DFT results

We ran r²SCAN+rVV10 on K3NaMgCl6 (potassium sodium magnesium chloride) in R-3c and found that its density is 2.23 g/cm³, its energy above competing phases is -8 meV/atom and its cohesive energy is 3.51 eV/atom.

We ran r²SCAN+rVV10 on amorphous GeSeS (atomic ratio Ge:Se:S = 8:61:31) (remark: a learned potential made the glass) and found that its density is 3.59 g/cm³.

When Sr5ZnSb4 (strontium zinc antimonide) in R3 (ISPIN = 1) is calculated with DFT-r2SCAN, the density is 4.92 g/cm³ and the cohesive energy is 3.19 eV/atom.

When the Yb-Hg-Pb compound YbHgPb in P63/mmc is calculated with DFT-r2SCAN, the density is 12 g/cm³.